DFT results

Crystal, Space group, Functional, Remark, Result
CdPbS2, No. 38, rVV10, -, volume of the conventional unit cell (Z = 2) 198.3 Å³; volume per atom 24.79 Å³
V6TeSe, Pm-3, r²SCAN-L, -, volume of the conventional unit cell 111.5 Å³; number of atoms in the cell 8
Rh2FeCuO5, No. 187, r²SCAN+U, -, volume of the conventional unit cell 101.8 Å³; number of atoms in the cell 9
ordered Mg0.25Hg0.75Se0.75Te0.25, No. 38, revTPSS, -, volume of the conventional unit cell (16 atoms) 488.2 Å³; volume per atom 30.51 Å³
D022 HfAl3, I4/mmm, r2SCAN meta-GGA, -, volume of the conventional unit cell 136.2 Å³; number of formula units Z 2
MoZrN2, No. 187, optB88-vdW, -, volume of the conventional unit cell (Z = 1) 52.21 Å³
PbHgTe2, R-3m, MACE-MPA-0 (machine-learned potential), -, volume of the conventional unit cell (hexagonal axes) 384.0 Å³; number of formula units Z 3
MoCo, No. 221, DFT (PBEsol), not the ground state, volume of the conventional unit cell (Z = 1) 25.94 Å³; volume per atom 12.97 Å³
AlMnF5, No. 63, HSE06 hybrid DFT, -, volume of the conventional unit cell (Z = 4) 341.9 Å³
AlSb, No. 166, PBE+D3(BJ), -, "volume of the conventional unit cell (hexagonal axes, Z = 6) 269.6 Å³"
Be2MgF6, No. 5, HSE06 hybrid DFT, -, volume of the conventional unit cell 248.9 Å³; number of formula units Z 2
Sc2Se3, No. 15, PET-MAD-S 1.6 (machine-learned potential), -, volume of the conventional unit cell (Z = 4) 483.1 Å³
AlBNSb, No. 8, SevenNet-0 (machine-learned potential), -, volume of the conventional unit cell (Z = 4) 261.3 Å³
C8H8O5, P-1, r²SCAN+rVV10, -, volume of the conventional unit cell (42 atoms) 385.1 Å³; volume per atom 9.170 Å³
WTaN2, No. 25, DFT (PBE), -, volume of the conventional unit cell (12 atoms) 127.4 Å³
RuNi3Nb8, No. 12, PET-OMAD-S (machine-learned potential), -, volume of the conventional unit cell (24 atoms) 370.4 Å³